formula  space group  functional  conduction-band effective mass [mₑ]
AgCu2AsS4  I-42m  r2SCAN meta-GGA  0.17